First-principles data

## orthorhombic Ca2CuSi3 (Fmmm)
r2SCAN results
elastic shear modulus: 57.9 GPa
E: 138 GPa
negative ratio of transverse to axial strain: 0.19
crystal density: 3.12 g/cm³
B: 69.1 GPa
Ranganathan–Ostoja-Starzewski anisotropy index: 0.72

## GaAl5O9 (Cc)
r2SCAN results
elastic shear modulus: 152 GPa
E: 380 GPa

## Y3Ni4As4 (Immm)
r2SCAN results
elastic shear modulus: 66 GPa
E: 168 GPa

## tetragonal Ti5Ni4In (P4/m)
r2SCAN results
elastic shear modulus: 51.1 GPa
E: 138 GPa
negative ratio of transverse to axial strain: 0.35
crystal density: 6.73 g/cm³
B: 154 GPa
Ranganathan–Ostoja-Starzewski anisotropy index: 0.24